Simulation summary

Task: estimate the r2SCAN result for orthorhombic Rb2HgBi (Cmcm, #63).
Answer: formation enthalpy -0.3 eV atom⁻¹

Task: estimate the PBEsol result for monoclinic Li2CdGeSe2Te2 (C2, #5).
Answer: atomic volume 28 Å^3/atom